r2SCAN+rVV10 predicts that gallium monoxide [Pnnm] has a cell volume of 111.0 Å³ and a number of atoms in the cell of 8. DFT (PBEsol) gives CaFe3ZnAl [P2/m] a conventional cell volume of 90.45 Å³, a number of formula units Z of 1 and a volume per atom of 15.08 Å³. r2SCAN meta-GGA predicts that Au$_{3}$InBi$_{2}$ [I4/mmm] has a unit cell volume (12 atoms) of 297.4 Å³. HSEsol predicts that 1T-titanium ditelluride [P-3m1] has a conventional cell volume (Z = 1) of 78.51 Å³. r2SCAN+rVV10 gives NdPS [Pnma] a cell volume of 523.9 Å³, a number of atoms in the cell of 24 and a volume per atom of 21.83 Å³. PBE0 predicts that Mg$_{2}$CuScS$_{4}$ [I-42m] has a cell volume V (Z = 2) of 351.6 Å³. PBE+U gives LiMgMn$_{2}$O$_{4}$ [C2/c] a conventional cell volume of 325.1 Å³ and a number of atoms in the cell of 32. r2SCAN meta-GGA predicts that TaTiO$_{4}$ [Pmmm] has a volume of the conventional unit cell of 135.2 Å³ and a number of atoms in the cell of 12. r2SCAN meta-GGA gives HgAl$_{2}$GeSb$_{4}$ [I-4] a unit-cell volume of 487.5 Å³ and a number of formula units Z of 2. r2SCAN meta-GGA gives Ti$_{2}$CoPd$_{5}$ [Cmcm] a volume of the conventional unit cell of 459.8 Å³ and a number of atoms in the cell of 32. PET-MAD-S 1.6 (machine-learned potential) predicts that Hf$_{2}$Zr$_{3}$N$_{5}$ [R-3m] has a unit cell volume (hexagonal axes) of 358.8 Å³ and a number of formula units Z of 3. r2SCAN+U gives Mg$_{30}$MnAlO$_{32}$ [P4/mmm] a volume of the conventional unit cell (64 atoms) of 596.5 Å³ and a volume per atom of 9.320 Å³. SevenNet-l3i5 (machine-learned potential) predicts that ZrPbS [P4/nmm] has a unit cell volume (6 atoms) of 127.6 Å³. optB88-vdW predicts that InGaNAs [P3m1] has a unit cell volume (Z = 2) of 160.5 Å³. r2SCAN+rVV10 predicts that In$_{2}$ZrS$_{3}$ [P2$_{1}$/m] has a unit cell volume of 294.0 Å³, a number of formula units Z of 2 and a volume per atom of 24.50 Å³. DFT (PBE) gives KCd4As3 [R-3m] a unit cell volume (hexagonal axes) of 656.6 Å³, a number of formula units Z of 3 and a volume per atom of 27.36 Å³. PBE+D3(BJ) predicts that ZrPt$_{2}$Se$_{6}$ [P-3m1] has a unit cell volume (9 atoms) of 192.9 Å³ and a volume per atom of 21.43 Å³. r2SCAN+rVV10 gives BaMg$_{3}$Te$_{4}$ [Ama2] a cell volume of 1133 Å³ and a number of atoms in the cell of 32. DFT (PBEsol) predicts that Sm2Fe2O3Se2 [I4/mmm] has a unit cell volume of 276.1 Å³, a number of formula units Z of 2 and a volume per atom of 15.34 Å³. r2SCAN+rVV10 gives Cs$_{2}$Rb$_{5}$O$_{2}$Br$_{3}$ [I4/mmm] a volume of the conventional unit cell (24 atoms) of 841.2 Å³. r2SCAN+rVV10 gives ZnIn$_{2}$SnP$_{4}$ [I-4] a cell volume (16 atoms) of 381.9 Å³ and a volume per atom of 23.87 Å³. MACE-MPA-0 (machine-learned potential) gives barium zirconate [I4/mcm] a unit-cell volume (20 atoms) of 308.2 Å³. r2SCAN meta-GGA gives Ni$_{2}$PdF$_{6}$ [P4$_{2}$/mnm] a volume of the unit cell (Z = 2) of 215.8 Å³. r2SCAN+rVV10 predicts that RbMgSbCl6 [P312] has a unit cell volume of 276.1 Å³ and a number of atoms in the cell of 9.